Simulation summary

| formula | space group | functional | result |
|---|---|---|---|
| barium disulfide | Immm | r²SCAN+rVV10 | cell volume (6 atoms) 180.4 Å³ |
| ScSeS | P1̄ | SevenNet-l3i5 (machine-learned potential) | cell volume (Z = 2) 132.4 Å³ |
| Au3In2 | P-3m1 | r²SCAN-L | cell volume 109.7 Å³; number of formula units Z 1 |
| In₅P₂As₂Sb | R3m | SCAN+rVV10 | cell volume (hexagonal axes, 30 atoms) 842.6 Å³ |
| PbSi₄C₅ | R3m | PET-OMat-S (machine-learned potential) | cell volume (hexagonal axes) 357.8 Å³; number of formula units Z 3 |
| Mn₂VAl | Fm3̄m | DFT-r2SCAN | cell volume (Z = 4) 221.9 Å³; volume per atom 13.87 Å³ |
| KCr3(SO4)2(OH)6 | R-3m | r²SCAN+U | cell volume (hexagonal axes, 78 atoms) 780.8 Å³ |
| Co₂NiInSn₂ | Cmmm | DFT-r2SCAN | cell volume 205.7 Å³; number of atoms in the cell 12 |